{"compound": "PrBr2Cl", "space_group": "P21/m", "method": "PBEsol", "Hubbard-I promotion energy of an f electron into empty conduction states [eV]": 5.8}